Simulation summary

The O_{S} defect in AuAsOS in P2_1, no. 4 (under growth conditions most conducive to the defect, on the 2a site at (0.22, 0.2, 0.81)) was studied in r²SCAN with HSE06 band edges, where its E_f(q = 0, EF = E_VBM) equals 1.11 eV, its E_f(q = -1, EF = E_VBM) equals 4.07 eV and its E_f(q = -2, EF = E_VBM) equals 5.37 eV. Within HSE06 + SOC, valence-band holes in rhombohedral double perovskite Ba2BiSbO6 is found to have a S (600 K, doping 1e+18 cm⁻³) of 695 μV K⁻¹, a S (600 K, doping 1e+19 cm⁻³) of 497 μV K⁻¹, a S (600 K, doping 1e+20 cm⁻³) of 300 μV K⁻¹ and a S (600 K, doping 1e+21 cm⁻³) of 110 μV K⁻¹. Within PBEsol, Ni12B3P in Pm, no. 6 is found to have a magnetization M of 0.00 μB per atom. ordered Hg0.2Zn0.8Te in I-4m2, no. 119 (P = 6 GPa) was studied in HSE06, where its dilatation ΔV/V equals -9.780 %. Y2Mn2CoGa in C2/m was studied in r²SCAN, where its magnetization M equals 1.19 μB per atom. Within r²SCAN, SrPd2Ge in R-3m is found to have an average Bader volume of Sr of 20.0 Å³, an average Bader volume of Pd of 23.1 Å³ and an average Bader volume of Ge of 21.2 Å³. Within r²SCAN, Sr3Ta2VO9 in P-3m1, no. 164 is found to have an average spin moment ms per V site including the moments it induces of 2.81 μ_B. The Li_{Cd} defect in BeCdSn2As4 in I-4, no. 82 (at the defect's most favorable μ limit) was studied in r²SCAN+rVV10 with HSE06 band edges, where its E_f(q = 0, EF = E_VBM) equals 0.68 eV and its E_f(q = -1, EF = E_VBM) equals 0.70 eV. Within r²SCAN, Ca2InSbN in P4/mmm, no. 123 is found to have a Ca-site Vzz of -7.53 ×10²¹ V/m², an asymmetry parameter of the electric field gradient at Ca of 0.02, a modulus of the calcium nuclear quadrupole coupling e²Qq/h of 7.43 MHz, a highest nuclear quadrupole resonance frequency of calcium of 1.59 MHz, an In-site Vzz of -16.4 ×10²¹ V/m² and an asymmetry parameter of the electric field gradient at In of 0.00. Within r²SCAN+D3(BJ), SbSe2 in C2/m, no. 12 (remark: doubtful) is found to have a mh* (harmonic average over directions) of 0.493 m₀. Within r²SCAN, Cs4ZnP2 in R-3m, no. 166 (-0.8% (0001) biaxial strain) is found to have a softest optical mode frequency at q = 0 (negative if unstable) of 33.91 cm^-1, an ε∞ (isotropic average) of 4.633 and a mean long-wavelength refractive index of 2.152. Within MACE-MPA-0 (machine-learned potential), FeNi6Ge in P4/mmm is found to have a formation enthalpy of -0.17 eV atom⁻¹. Cs3Cr2Cl9 in P63/mmc was studied in r²SCAN+U+rVV10, where its ΔE_hull equals 0.0 meV per atom and its mass per unit volume equals 3.47 g cm⁻³. Ca2Cr3O8 in P-1, no. 2 was studied in r²SCAN+U, where its electron effective mass along a direction 11° from [01−1] equals 2.0 m₀, its conduction-band effective mass 15° off the bc-plane normal equals 4.8 m₀ and its electron effective mass along a direction 9° from [111] equals 8.8 m₀. SrCu(SeO3)2 in C2/c, no. 15 (at a temperature of 600 K) was studied in r²SCAN, where its force from third-order IFCs as % of that from second-order IFCs at classical thermal displacements equals 24, its four-phonon scattering as a percentage of all scattering of heat-carrying phonons equals 20 and its tunnelling contribution as a percentage of thermal conductivity equals 27. Al2SnCl8 in C2/c, no. 15 was studied in r²SCAN+rVV10, where its mass per unit volume equals 2.49 g cm⁻³, its ΔE vs. competing phases equals 10 meV per atom and its E_coh equals 3.62 eV atom⁻¹.